Calculations on NbVMn4 (F-43m) with DFT (r2SCAN) yield a real dielectric function ε1(633 nm) of 2.9 and an imaginary part of the dielectric function at 633 nm of 31.